DFT results

Within r²SCAN+U, rhombohedral Ni13O14Os (space group R-3) is found to have an E_f of -1.06 eV/atom.
Within PET-OMAD-S (machine-learned potential), tetragonal ordered InP0.25As0.25Sb0.5 (space group P-42m) is found to have an E_f of -0.11 eV/atom.
Within r2SCAN, tetragonal AlAuPd6 (space group P4/mmm) is found to have an E_f of -0.35 eV/atom.
monoclinic BFe3O5 (space group P2/m) was studied in r²SCAN+U, where its E_f equals -1.91 eV/atom.
LiCu2As (space group F-43m) was studied in PBEsol, where its E_f equals -0.14 eV/atom.
Within rVV10, HgRhNiIn (space group F-43m) is found to have an E_f of 0.02 eV/atom.
Within PBEsol, orthorhombic ordered Ba0.5Ca0.5 (space group Pmmn) is found to have an E_f of 0.03 eV/atom.
MoSi2-type Hf2Cu (space group I4/mmm) was studied in HSE06, where its E_f equals -0.14 eV/atom.